Simulation summary

With r2SCAN+rVV10, we obtain for C10H8Cl2O3 [No. 9] a distance to the next valence band of 0.00 eV.
With r2SCAN, we obtain for NaP2S6Sm [No. 14] a distance to the next valence band of 0.00 eV.